DFT results

Within DD-RSH-CAM, Al replacing Zn in orthorhombic CsHoZnTe₃ (Cmcm) (remark: 4f levels left out) is found to have a transition level above valence band (+1/-1) of 2.19 eV and a transition level below conduction band (+1/-1) of 0.24 eV.